Task: estimate the r2SCAN meta-GGA result for NaBa$_{4}$CuO$_{4}$(CO$_{3}$)$_{2}$ (No. 121) (remark: signs depend on the cell's orientation).
Answer: second-order NLO tensor element d$_{14}$ 2.35 pm/V